Computed values

With r2SCAN shifted to the HSE06 gap, we obtain for Ba6Mg7F26 in Immm a lowest photon energy with direct absorption coefficient α_dir ≥ 1 μm⁻¹ of 9.51 eV, a calculated absorption onset relative to the band gap of 0.19 eV, a lowest photon energy with direct absorption coefficient α_dir ≥ 10 μm⁻¹ of 10.32 eV, a direct-transition absorption coefficient α(589 nm) of 0.00 per μm and a theoretical maximum power conversion efficiency of a 0.5 μm thick solar cell from direct absorption of 0.0 %.
Calculations on C13H14FIN2 in P-1 with r2SCAN+rVV10 shifted to the HSE06 gap yield a lowest photon energy with direct absorption coefficient α_dir ≥ 1 μm⁻¹ of 4.20 eV, a calculated absorption onset relative to the band gap of 0.04 eV, a lowest photon energy with direct absorption coefficient α_dir ≥ 10 μm⁻¹ of 4.75 eV, a direct-transition absorption coefficient α(589 nm) of 0.00 per μm and a theoretical maximum power conversion efficiency of a 0.5 μm thick solar cell from direct absorption of 0.0 %.
With r2SCAN+U shifted to the HSE06 gap, we obtain for Fe2O2(TeO3) in P2_1/c a lowest photon energy with direct absorption coefficient α_dir ≥ 1 μm⁻¹ of 3.56 eV, a calculated absorption onset relative to the band gap of 0.16 eV, a lowest photon energy with direct absorption coefficient α_dir ≥ 10 μm⁻¹ of 3.65 eV, a direct-transition absorption coefficient α(589 nm) of 0.00 per μm and a theoretical maximum power conversion efficiency of a 0.5 μm thick solar cell from direct absorption of 1.0 %.
With r2SCAN+U shifted to the HSE06 gap, we obtain for K2BaMnV2O8 in P-3m1 a lowest photon energy with direct absorption coefficient α_dir ≥ 1 μm⁻¹ of 4.26 eV, a calculated absorption onset relative to the band gap of 0.20 eV, a lowest photon energy with direct absorption coefficient α_dir ≥ 10 μm⁻¹ of 4.35 eV, a direct-transition absorption coefficient α(589 nm) of 0.00 per μm and a theoretical maximum power conversion efficiency of a 0.5 μm thick solar cell from direct absorption of 0.0 %.
Calculations on Ca2GeSe4 in Pnma with r2SCAN+rVV10 shifted to the HSE06 gap yield a lowest photon energy with direct absorption coefficient α_dir ≥ 1 μm⁻¹ of 3.08 eV, a calculated absorption onset relative to the band gap of 0.31 eV, a lowest photon energy with direct absorption coefficient α_dir ≥ 10 μm⁻¹ of 3.30 eV, a direct-transition absorption coefficient α(589 nm) of 0.00 per μm and a theoretical maximum power conversion efficiency of a 0.5 μm thick solar cell from direct absorption of 3.6 %.
With r2SCAN shifted to the HSE06 gap, we obtain for NaZnGaF6 in P-31c a lowest photon energy with direct absorption coefficient α_dir ≥ 1 μm⁻¹ of 8.49 eV, a calculated absorption onset relative to the band gap of 0.97 eV, a lowest photon energy with direct absorption coefficient α_dir ≥ 10 μm⁻¹ of 8.96 eV, a direct-transition absorption coefficient α(589 nm) of 0.00 per μm and a theoretical maximum power conversion efficiency of a 0.5 μm thick solar cell from direct absorption of 0.0 %.
Calculations on C15H12Br2N2 in P-1 with r2SCAN+rVV10 shifted to the HSE06 gap yield a lowest photon energy with direct absorption coefficient α_dir ≥ 1 μm⁻¹ of 4.16 eV, a calculated absorption onset relative to the band gap of 0.16 eV, a lowest photon energy with direct absorption coefficient α_dir ≥ 10 μm⁻¹ of 4.75 eV, a direct-transition absorption coefficient α(589 nm) of 0.00 per μm and a theoretical maximum power conversion efficiency of a 0.5 μm thick solar cell from direct absorption of 0.0 %.
Calculations on BaTcF6 in R-3 with r2SCAN shifted to the HSE06 gap yield a lowest photon energy with direct absorption coefficient α_dir ≥ 1 μm⁻¹ of 5.93 eV, a calculated absorption onset relative to the band gap of 1.58 eV, a lowest photon energy with direct absorption coefficient α_dir ≥ 10 μm⁻¹ of 7.15 eV, a direct-transition absorption coefficient α(589 nm) of 0.00 per μm and a theoretical maximum power conversion efficiency of a 0.5 μm thick solar cell from direct absorption of 0.0 %.